Computed values

| Compound | Symmetry | Case | Theory | Third- to second-order force ratio F3/F2 in percent at classical thermal displacements | Four-phonon share of heat-carrying phonon scattering in per cent | 100 × κC/(κP + κC) |
|---|---|---|---|---|---|---|
| chalcopyrite CdSnAs2 | - | at 300 K | r2SCAN+rVV10 | 19 | 22 | 2 |
| Sr3SbBO3 | P63/mmc | at 600 K | r2SCAN | 22 | 13 | 13 |
| Cu2HgSiSeS3 | Cm | at 300 K | r2SCAN | 22 | 27 | 9 |
| Ca2Zn2P3 | C2/m | at 600 K | r2SCAN | 30 | 12 | 19 |
| KYSiS4 | P21 | at 600 K | r2SCAN | 24 | 18 | 32 |
| CaZn2F6 | P-31m | at 300 K | r2SCAN | 24 | 9 | 10 |
| half-Heusler ZrCoSb | - | at 600 K | r2SCAN | 16 | 10 | 1 |
| La2NSeF | C2/m | at 600 K | r2SCAN | 21 | 17 | 15 |
| Rb2Th2S5 | Cmce | at 300 K | r2SCAN+rVV10 | 17 | 5 | 10 |
| Sr3Ni2O6 | R-3c | at 300 K | r2SCAN+U | 15 | 4 | 8 |
| CdCl2-type NiI2 | - | at 300 K | r2SCAN+U+rVV10 | 21 | 12 | 1 |
| CuAlP2Se6 | R3 | at 300 K | r2SCAN+rVV10 | 17 | 19 | 5 |
| paulmooreite (Pb2As2O5) | - | at 300 K | r2SCAN | 17 | 14 | 24 |
| ZnMnWO6 | P42nm | at 600 K | r2SCAN+U | 20 | 13 | 22 |
| Ba2MnIrO6 | Fm-3m | at 300 K | r2SCAN+U | 22 | 13 | 11 |
| L10 MnPt | - | at 300 K | r2SCAN | 15 | 9 | 0.00 |